First-principles data

(100) cubic CdZn3Te4 surface (P-43m), outermost layer a half-occupied layer of Zn, subsurface 2 Te by r2SCAN+rVV10 → surface formation energy 0.5 J/m^2
(211) chalcopyrite CuBTe2 surface by r2SCAN+rVV10 → surface formation energy 0.7 J/m^2
(40-3) monoclinic Zr8Re surface (C2/m) by r²SCAN → surface formation energy 1.7 J/m^2
(110) full-Heusler Co2FeSn surface by r²SCAN → surface formation energy 1.7 J/m^2
(001) tetragonal Sr2Ca2As2O surface (I4/mmm), outermost layer Sr, subsurface As by r2SCAN+rVV10 → surface formation energy 0.6 J/m^2
Ba3SiS5 (Pnma), (210) surface by r2SCAN+rVV10 → surface formation energy 0.6 J/m^2
YCu3Te3 (R-3), (11-23) surface by r²SCAN → surface formation energy 0.2 J/m^2
(110) tetragonal Ca2YAg surface (P4mm), d_slab = 5.2 Å by MACE-MPA-0 (machine-learned potential) → surface formation energy 0.6 J/m^2
(001) tetragonal Cu4CdZnSn2S8 surface (P-42m) by r²SCAN → surface formation energy 0.4 J/m^2
(121) Magnéli phase V5O9 surface by r2SCAN+U+rVV10 → surface formation energy 1.1 J/m^2
(10-10) hexagonal CeSn surface (P6_3/mmc), d_slab = 3.8 Å by r²SCAN → surface formation energy 0.8 J/m^2
Y6BiSe4 (Cmcm), (130) surface by r²SCAN → surface formation energy 0.6 J/m^2
CuRh2Se4 (Fd-3m), (100) surface by r²SCAN → surface formation energy 0.7 J/m^2
(102) orthorhombic Na2Li2Ca8BiSb3O4 surface (Pmmm) by r2SCAN+rVV10 → surface formation energy 1.0 J/m^2
(110) delta-Ti3Hg surface (Pm-3m), outermost layer a half-occupied layer of TiHg, subsurface 2 Ti by r²SCAN → surface formation energy 2.1 J/m^2
(100) tetragonal Sr2Pd4As3 surface (I-4m2), d_slab = 4.3 Å by SCAN+rVV10 (remark: doubtful: it includes the strain energy of another functional's geometry) → surface formation energy 1.2 J/m^2